Calculated properties

| Compound | Space group | Method | Result |
|---|---|---|---|
| Rb2TlNi2F7 | I4/mmm, #139 | r2SCAN+U | electron mass (in the ab plane) 1.9 m_e |
| BaLuAgSe3 | Cmcm, #63 | r2SCAN+rVV10 | electron mass (along a) 0.35 m_e; electron mass (along b) 0.96 m_e; electron mass (along c) 1.0 m_e |
| PbBi2O4 | C2/m | r2SCAN+rVV10 | electron mass (at 6° from the normal to the ab plane) 0.64 m_e; electron mass (at 6° from a) 0.72 m_e; electron mass (along b) 1.5 m_e |
| high-temperature BaSiO3 | - | r²SCAN | electron mass (along c) 0.40 m_e; electron mass (along b) 0.47 m_e; electron mass (along a) 0.49 m_e |